Computed values

According to PET-OMat-S+D3(BJ) (machine-learned potential), trigonal selenium [P3_121, No. 152] has a unit cell volume (3 atoms) of 75.88 Å³.
At the DFT-HSE06 level, hexagonal K3Ta3O6(BO3)2 [P-62m, No. 189] shows a unit cell volume of 261.6 Å³, a number of atoms in the cell of 20 and a volume per atom of 13.08 Å³.
At the GFN1-xTB (tight binding) level, zinc-blende gallium phosphide shows a unit cell volume of 180.2 Å³ and a number of atoms in the cell of 8.
According to DFT-r2SCAN, cubic RbPdF3 [Pm-3m, No. 221] has a unit cell volume (5 atoms) of 79.45 Å³ and a volume per atom of 15.89 Å³.
At the DFT-r2SCAN level, cubic Rb2Zn3Sn2Sb6 [I-43m, No. 217] shows a unit cell volume of 1577 Å³ and a number of formula units Z of 4.
At the DFT-PBEsol level, rhombohedral Sr4IrAg3 [R-3m, No. 166] shows a unit cell volume (hexagonal axes, 24 atoms) of 632.2 Å³.
According to DFT-PBEsol, MgAgInSe3 [Cm] has a unit cell volume of 323.4 Å³ and a number of formula units Z of 2.
According to r²SCAN+D3(BJ), rhombohedral Cs5H4F [R-3m, No. 166] has a unit cell volume (hexagonal axes, 30 atoms) of 910.7 Å³.
At the DFT-r2SCAN level, rhombohedral AuBiTe2 [R-3m, No. 166] shows a unit cell volume (hexagonal axes, Z = 3) of 343.6 Å³.
According to DFT-r2SCAN, Zr2VW [R-3m] has a unit cell volume (hexagonal axes) of 226.8 Å³ and a number of atoms in the cell of 12.
At the r²SCAN+D3(BJ)-ATM level, monoclinic AgCd2InSe4 [Cm, No. 8] shows a unit cell volume of 449.5 Å³ and a number of atoms in the cell of 16.
At the PBE+D3 level, elpasolite cesium sodium bismuth chloride shows a unit cell volume of 1285 Å³ and a number of atoms in the cell of 40.